Calculations on kagome-staircase nickel orthovanadate with r²SCAN+U yield an isochoric specific heat at 298 K of 0.588 J/(g K). Calculations on CaLaAuTe3 in Cmcm, no. 63 with r²SCAN+rVV10 yield an isochoric specific heat at 298 K of 0.193 J/(g K). With r2SCAN meta-GGA, we obtain for Cu[B(OH)4]Cl in P4/n an isochoric specific heat at 298 K of 0.815 J/(g K). Calculations on Na2ZnSn2S6 in Fdd2 with r²SCAN+rVV10 yield an isochoric specific heat at 298 K of 0.464 J/(g K). Calculations on Cs2KRhF6 in Fm-3m with r2SCAN meta-GGA yield an isochoric specific heat at 298 K of 0.424 J/(g K). With r²SCAN+U, we obtain for Ag2NiCrF7 weberite an isochoric specific heat at 298 K of 0.513 J/(g K). With r2SCAN meta-GGA, we obtain for PbSb2O6-type CaSb2O6 in P-31m an isochoric specific heat at 298 K of 0.433 J/(g K). With r2SCAN meta-GGA, we obtain for Sr(NO3)2 in Pa-3 an isochoric specific heat at 298 K of 0.667 J/(g K). Calculations on KTlO2 in R-3m with r2SCAN meta-GGA yield an isochoric specific heat at 298 K of 0.321 J/(g K). With r2SCAN meta-GGA, we obtain for zircon-type lanthanum vanadate an isochoric specific heat at 298 K of 0.445 J/(g K). With r2SCAN meta-GGA, we obtain for SrCaSi in Pnma, no. 62 an isochoric specific heat at 298 K of 0.456 J/(g K). With r2SCAN meta-GGA, we obtain for calcium zirconium borate (CaZr(BO3)2) in R-3, no. 148 an isochoric specific heat at 298 K of 0.643 J/(g K).